First-principles data

A nearest-neighbor La_Hf–W_Hf pair in HfZrO4 in Pc (alloy with ordered site occupancy) was studied in hybrid DFT (HSE06), where its transition level above valence band (-1/-2) equals 4.78 eV and its transition level below conduction band (-1/-2) equals 0.80 eV.
Within hybrid DFT (HSE06), a Va_Se center in tetragonal SrBiSe2F in P4/nmm (direct coordinates 0.25 0.25 0.81, Wyckoff symbol 2c) (remark: further charges may be stable; By its imaginary polar vibration the perfect crystal would distort at 0 K, and these numbers are for the undistorted form) is found to have a transition level above valence band (+2/+1) of 1.00 eV, a transition level below conduction band (+2/+1) of 0.00 eV, a transition level above valence band (+1/0) of 1.00 eV and a transition level below conduction band (+1/0) of 0.00 eV.